Calculated properties

crystal  symmetry  theory  electronic heat capacity coefficient γ [mJ/(mol K²)]
MoWSi2  #44  PBEsol+DMFT  3.640